Crystal	Symmetry	System	Method	Remark	Result
Fe4CuAl5	#123	-	DFT-r2SCAN	-	unscreened plasma frequency 3.42 eV; rms electron group velocity at EF 3.84 ×10⁵ m/s; interconnect figure of merit ρλ 17.2 ×10⁻¹⁶ Ω m²; minimum plasma frequency 1.55 eV; maximum plasma frequency 4.04 eV; ρλ product along the best axis 12.3 ×10⁻¹⁶ Ω m²
YbPtIn2	#63	-	DFT-r2SCAN	-	calculated SOC-corrected band gap 0.00 eV
ScRhIrGa	#216	-	DFT-r2SCAN	-	Re εr at 633 nm wavelength -3.4; imaginary relative permittivity (2nk) at 633 nm 20
Nb2Rh9Ga	#123	-	DFT-r2SCAN	-	reflection dip wavelength λ_dip 520 nm; R_min at the reflectivity dip 62 %
Sc2ZrSn	#123	-	DFT-r2SCAN	-	unscreened plasma frequency 3.55 eV; rms electron group velocity at EF 3.66 ×10⁵ m/s; interconnect figure of merit ρλ 14.9 ×10⁻¹⁶ Ω m²; minimum plasma frequency 3.40 eV; maximum plasma frequency 3.63 eV; ρλ product along the best axis 14.1 ×10⁻¹⁶ Ω m²
Li7CuGa8Te16	P-4	(110) surface	DFT-r2SCAN	-	surface formation energy 0.51 J/m²
YCuOSe	P4/nmm	-	DFT-r2SCAN	-	Y RMS displacement per axis at 298 K 0.076 Å; Cu RMS displacement per axis at 298 K 0.144 Å; O RMS displacement per axis at 298 K 0.080 Å; Se RMS displacement per axis at 298 K 0.097 Å
Ra2SrSe3	#164	substitutional N impurity at the Se site (NSe), Wyckoff site 1b, x = 0, y = 0, z = 0.5, growth conditions minimizing the defect formation energy	r2SCAN+rVV10 with HSE06 band edges	-	defect formation energy ΔHD,q (q = +2, EF = EV) 0.32 eV; defect formation energy ΔHD,q (q = 0, EF = EV) 1.74 eV; defect formation energy ΔHD,q (q = -1, EF = EV) 3.60 eV
Ti3NiZn2	P4/mmm	-	DFT-r2SCAN	-	principal component of the electric field gradient at the nickel site 0.27 ×10²¹ V/m²; quadrupole asymmetry parameter for nickel 0.00; unsigned quadrupole coupling constant (QCC) of Ni 1.05 MHz; highest pure quadrupole resonance frequency of nickel 0.523 MHz; principal component of the electric field gradient at the zinc site -0.59 ×10²¹ V/m²; quadrupole asymmetry parameter for zinc 0.00
SrMg2Y	#225	-	WC	-	volume 30.3 Å^3/atom
pyroxene-type BiGaO3	-	-	DFT-HSE06	-	calculated smallest direct gap 3.17 eV; calculated SOC-corrected band gap 2.90 eV
KGaW2O8	#164	-	r2SCAN shifted to the HSE06 gap	-	n(E ⊥ c) at 589 nm 1.80; c-axis refractive index at 589 nm 1.85
MgHf4InC2	P-6m2	-	DFT-r2SCAN	-	occupation n_2p per C atom 3.3; centroid of the occupied C 2p PDOS (EF = 0) -3.56 eV
Au2SeS	Cm	electrons	r2SCAN+SOC	The undoped crystal's own electrons and holes change the coefficient by 10 μV/K or more up to 10¹⁸ per cm³ at 300 K, up to 10¹⁹ at 600 K and up to 10²⁰ at 900 K, and the second set's often at heavier doping and lower temperature too. Those values hang on the gap, and on giving electrons and holes the same relaxation time. r2SCAN usually makes a gap too narrow. HSE06 gives these bands a gap of 0.55 eV	S at carrier concentration 1e+18 cm⁻³ and T = 900 K -97 uV/K; S at carrier concentration 1e+19 cm⁻³ and T = 900 K -127 uV/K; S at carrier concentration 1e+20 cm⁻³ and T = 900 K -186 uV/K; S at carrier concentration 1e+21 cm⁻³ and T = 900 K -71 uV/K
Mg2CdSb2	#156	-	r2SCAN+rVV10	-	DOS at EF with SOC 0.016 per eV per atom
Sb2Te3	C2/m	-	r2SCAN+D4 with independent particles and HSE06's gap, where absorption reaches 1 per μm	by direct transitions alone, 0.15 eV above the indirect gap	photon energy at which the absorption coefficient reaches 1 μm⁻¹ 0.76 eV
CuAlSeS	I212121	N on Se's site	r2SCAN with HSE06 band edges	further charges may be stable	transition level ε(0/1-) measured from the VBM 0.59 eV; transition level ε(0/1-) measured down from the CBM 2.03 eV
glassy Si0.143B0.857:H (9 at.% H, mass density 1.985 g cm⁻³)	-	-	r2SCAN+rVV10	a learned potential made the glass	system pressure -5.3 GPa
Ag2FeSbO6	P21/c	-	r2SCAN+U	-	elastic constant C44 70.2 GPa; elastic constant C55 71.7 GPa; elastic constant C66 81.0 GPa; elastic constant C15 -16.1 GPa; elastic constant C25 -2.9 GPa; elastic constant C35 1.7 GPa
SrBi2O4	#166	free-standing 2D crystal, number of layers: 2	rVV10	-	calculated direct gap Eg,dir 2.657 eV
HfGe2	Cmcm	-	DFT-r2SCAN	-	Δa/a (%) per 1% ΔV/V 0.30; percentage b-axis strain at 1% volumetric strain 0.43; percentage change in lattice constant c for a volume change of 1% 0.27
InAl2As3	Cc	-	DFT-r2SCAN	-	total magnetic moment per atom 0.00 Bohr magnetons per atom
rhombohedral BiFeO3	-	-	r2SCAN+D3	-	heat of formation -1.51 eV/atom
Cu2MgSiSe3S	Cm	-	DFT-r2SCAN	signs depend on the cell's orientation	r42^ion -0.34 pm/V; r51^ion 0.48 pm/V; r23^ion 0.22 pm/V; r13^ion -0.08 pm/V; r33^ion 0.06 pm/V; r62^ion 0.06 pm/V
AgHg2AlSe4	#121	-	r2SCAN+SOC	The undoped crystal's own electrons and holes change the coefficient by 10 μV/K or more up to 10¹⁹ per cm³ at 600 K and up to 10²⁰ at 900 K, and the second set's often at heavier doping and lower temperature too. Those values, of which some even have their sign reversed, hang on the gap, and on giving electrons and holes the same relaxation time. r2SCAN usually makes a gap too narrow. HSE06 gives these bands a gap of 0.93 eV	Seebeck coefficient at zero doping and 300 K with 1/τ(E) ∝ DOS(E) -612 uV/K; Seebeck coefficient at zero doping and 600 K with 1/τ(E) ∝ DOS(E) -260 uV/K; Seebeck coefficient at zero doping and 900 K with 1/τ(E) ∝ DOS(E) -155 uV/K
Na2CdTiO4	#82	-	DFT-r2SCAN	-	nearest-neighbour bond length d(Ti–O) 1.83 Å; nearest-neighbour bond length d(Cd–O) 2.18 Å; nearest-neighbour bond length d(Na–O) 2.28 Å
CaPtF6(01-12)/Cu3TaSe4(110) junction	-	-	r2SCAN+rVV10	-	work of separation (WoS) 0.462 J/m²; minimum distance across the interface d_min 1.98 Å; interface dipole 0.380 eV
Al(100)/NiSi3P4(100) junction	-	-	r2SCAN+rVV10	-	minimum distance across the interface d_min 2.35 Å; interface dipole -0.552 eV
Y4TeSeS2	P2/m	-	DFT-r2SCAN	metallic, and in good metals electrons carry most of the heat	ratio of bulk modulus to shear modulus 1.95; longitudinal sound velocity vL 5.05 km s⁻¹; transverse sound velocity 2.79 km s⁻¹; average speed of sound 3.11 km s⁻¹; Debye temperature θD 321 K; κL,min 0.71 W/(m·K)
NaHgCl3	#62	-	r2SCAN+rVV10	has imaginary modes; without LO-TO splitting	highest phonon wavenumber at q = 0 (without LO–TO splitting) 345 1/cm
Y3Si5 on Si(110), with In segregated at the interface	-	-	r2SCAN with HSE06 band edges	this method failed its lab check	barrier height ΦBn 0.51 eV; barrier height ΦBp 0.61 eV
Sn4GeSe5	I4	-	r2SCAN+rVV10	-	occupation n_5s per Sn atom 1.9; occupied Sn 5s band center relative to the valence band maximum -6.19 eV; occupation n_5p per Sn atom 1.8; occupation n_4s per Ge atom 1.9; occupied Ge 4s band center relative to the valence band maximum -7.43 eV; occupation n_4p per Ge atom 1.9